CaMg<sub>14</sub>Y in P4/mmm by r²SCAN -> minimum Mg–Mg interatomic distance 3.07 Å, NN Y–Mg separation 3.24 Å, NN Ca–Mg separation 3.27 Å
Au<sub>2</sub>Cs<sub>2</sub>OTl<sub>2</sub> in C2/m by r²SCAN -> NN Tl–O separation 2.26 Å, minimum Au–Au interatomic distance 2.75 Å, NN Cs–O separation 3.19 Å
O<sub>3</sub>SrTi in Imma by r²SCAN -> NN Ti–O separation 1.96 Å, NN Sr–O separation 2.64 Å
MgGa6Sn2 in C2/m by r²SCAN -> minimum Ga–Ga interatomic distance 2.65 Å, NN Ga–Sn separation 2.87 Å, NN Mg–Ga separation 2.88 Å
As<sub>4</sub>NiPd<sub>3</sub>TiZr<sub>2</sub> in Pm by r²SCAN -> NN Ni–As separation 2.38 Å, NN Pd–As separation 2.45 Å, NN Zr–As separation 2.64 Å, NN Ti–As separation 2.71 Å
O<sub>6</sub>PaPb<sub>2</sub>Sc in C2/m by r²SCAN -> NN Pa–O separation 2.11 Å, NN Sc–O separation 2.12 Å, NN Pb–O separation 2.52 Å
ScRh3P2 in C2/m by r²SCAN -> NN Rh–P separation 2.22 Å, NN Sc–P separation 2.84 Å, NN Sc–Rh separation 2.88 Å
Cs2TlAs in Amm2 by r2SCAN+rVV10 -> NN Tl–As separation 2.78 Å, NN Cs–As separation 3.73 Å
Au<sub>2</sub>Ba<sub>8</sub>PdRh in P2/m by r²SCAN -> NN Ba–Rh separation 3.06 Å, NN Ba–Pd separation 3.17 Å, NN Ba–Au separation 3.26 Å
SrMgAgAl2 in Imm2 by r²SCAN -> NN Ag–Al separation 2.62 Å, minimum Al–Al interatomic distance 2.72 Å, NN Mg–Ag separation 2.72 Å, NN Sr–Al separation 3.43 Å
Sr4Pt3Cu in Pmm2 by r²SCAN -> NN Pt–Cu separation 2.55 Å, minimum Pt–Pt interatomic distance 2.80 Å, NN Sr–Cu separation 3.11 Å, NN Sr–Pt separation 3.11 Å
CdNiTh in Cmcm by r²SCAN -> minimum Ni–Ni interatomic distance 2.65 Å, NN Ni–Cd separation 2.75 Å, NN Th–Ni separation 2.87 Å
CaO<sub>12</sub>P<sub>3</sub>V<sub>2</sub> in C2 by r2SCAN+U -> NN P–O separation 1.51 Å, NN V–O separation 1.86 Å, NN Ca–O separation 2.34 Å
Ag<sub>2</sub>Sc<sub>3</sub>Zn<sub>7</sub> in R-3m by r²SCAN -> minimum Zn–Zn interatomic distance 2.56 Å, NN Ag–Zn separation 2.66 Å, NN Sc–Zn separation 2.98 Å, NN Sc–Ag separation 3.02 Å
C<sub>2</sub>H<sub>6</sub>MgO<sub>6</sub> in Pbca by r2SCAN+rVV10 -> NN H–O separation 0.97 Å, NN H–C separation 1.10 Å, NN C–O separation 1.26 Å, NN Mg–O separation 2.05 Å
NiRhSn<sub>2</sub>Sr in P4/nmm by r²SCAN -> NN Ni–Sn separation 2.60 Å, NN Rh–Sn separation 2.63 Å, NN Sr–Sn separation 3.40 Å
Br<sub>2</sub>Ce<sub>2</sub>Cl<sub>3</sub> in C2/m by r2SCAN+U -> NN Ce–Cl separation 2.94 Å, NN Ce–Br separation 3.18 Å
AsO<sub>5</sub>ScSr in C2/c by r²SCAN -> NN As–O separation 1.69 Å, NN Sc–O separation 1.96 Å, NN Sr–O separation 2.35 Å
C13H10N2O6S in P-1 by r2SCAN+rVV10 -> NN H–O separation 1.01 Å, NN H–N separation 1.03 Å, NN C–H separation 1.08 Å, NN O–N separation 1.22 Å, NN C–O separation 1.25 Å, minimum C–C interatomic distance 1.38 Å
BrCl<sub>6</sub>Re in C2/c by r2SCAN+rVV10 -> NN Re–Cl separation 2.28 Å, NN Br–Cl separation 2.41 Å
Bi3Al5S12 in Ia-3d by r²SCAN -> NN Al–S separation 2.25 Å, NN Bi–S separation 2.91 Å
RbRaAsS4 in P21/m by r2SCAN+rVV10 -> NN As–S separation 2.15 Å, NN Ra–S separation 3.22 Å, NN Rb–S separation 3.40 Å
Ag<sub>2</sub>Cs<sub>2</sub>Te<sub>4</sub>Zr in C222 by r2SCAN+rVV10 -> NN Zr–Te separation 2.76 Å, NN Ag–Te separation 2.81 Å, NN Cs–Te separation 3.90 Å
CaCu2Si2 in I4/mmm by r²SCAN -> minimum Si–Si interatomic distance 2.37 Å, NN Cu–Si separation 2.39 Å, NN Ca–Si separation 3.10 Å